First-principles data

1. cubic MgZrIrTl (#216): SG4 unit-cell volume 287.5 Å³, number of formula units Z 4
2. tetragonal MgCu<sub>2</sub>O<sub>3</sub> (#99): LDA unit-cell volume 134.6 Å³, number of atoms in the cell 12
3. orthorhombic ScRhPtPd (#47): r2SCAN+SOC unit-cell volume (4 atoms) 61.48 Å³
4. LiCuAl2Se4 (I-4): PET-MAD-S 1.6 (machine-learned potential) unit-cell volume (16 atoms) 357.1 Å³
5. cubic silica (SiO<sub>2</sub>) (#217): GGA-PBE unit-cell volume (36 atoms) 694.4 Å³, volume per atom 19.29 Å³
6. tetragonal Pb<sub>2</sub>CuCdO<sub>4</sub> (#123): MACE-MPA-0 (machine-learned potential) unit-cell volume (8 atoms) 136.2 Å³
7. monoclinic Cd<sub>8</sub>ZrTi<sub>3</sub>O<sub>16</sub> (#3): GGA-PBEsol unit-cell volume (28 atoms) 372.1 Å³
8. tetragonal Sr<sub>4</sub>Cl<sub>3</sub>FAt<sub>4</sub> (#121): r2SCAN+rVV10+SOC unit-cell volume 757.8 Å³, number of atoms in the cell 24, volume per atom 31.57 Å³
9. CuZnI3Br (P1): HSE06+D3(BJ) unit-cell volume 183.2 Å³, number of formula units Z 1
10. PbSn2ZnTe4 (P4mm): r²SCAN unit-cell volume (8 atoms) 250.5 Å³, volume per atom 31.31 Å³
11. orthorhombic TmAuS<sub>2</sub> (#62): r²SCAN unit-cell volume (Z = 4) 368.0 Å³, volume per atom 23.00 Å³
12. cubic sodium bismuthide: PET-MAD-S 1.6 (machine-learned potential) unit-cell volume (16 atoms) 438.0 Å³
13. Ir2PdNiSi3Ge (Pm): MACE-MPA-0 (machine-learned potential) unit-cell volume 115.1 Å³, number of formula units Z 1, volume per atom 14.39 Å³
14. tetragonal B<sub>3</sub>N<sub>2</sub>As (#119): GGA-PBE unit-cell volume 99.36 Å³, number of atoms in the cell 12
15. rhombohedral lithium hexafluoroaurate (LiAuF<sub>6</sub>) (#148): r²SCAN unit-cell volume (hexagonal axes, Z = 3) 290.9 Å³
16. tetragonal KVSb (#129): r²SCAN unit-cell volume 177.7 Å³, number of formula units Z 2
17. orthorhombic Ba<sub>2</sub>CaTi<sub>3</sub>O<sub>9</sub> (#35): GGA-PBEsol unit-cell volume 373.2 Å³, number of atoms in the cell 30
18. Li2Ca (Fd-3m): r²SCAN unit-cell volume 687.1 Å³, number of formula units Z 8
19. tetragonal SbGaP<sub>2</sub> (#115): PBEsol+D3 unit-cell volume 95.80 Å³, number of formula units Z 1
20. tetragonal Ag<sub>2</sub>HgGeS<sub>4</sub> (#121): r²SCAN unit-cell volume (Z = 2) 370.4 Å³
21. Ag2PbInF8 (P-1): r²SCAN unit-cell volume (12 atoms) 174.8 Å³
22. orthorhombic Ti<sub>3</sub>Ni<sub>3</sub>GeSi<sub>2</sub> (#44): SevenNet-0 (machine-learned potential) unit-cell volume (Z = 2) 265.4 Å³, volume per atom 14.74 Å³
23. tetragonal KMgBi (#129): LAK unit-cell volume 207.3 Å³, number of formula units Z 2, volume per atom 34.54 Å³
24. β-Ge3N4 (P63/m): SevenNet-0+D3(BJ) (machine-learned potential) unit-cell volume (14 atoms) 174.7 Å³